DFT results

Ge₃Si₆C [Cm, #8]
functional: DFT (r2SCAN)
mean nearest-neighbour (NN) separation for germanium: 2.067 angstrom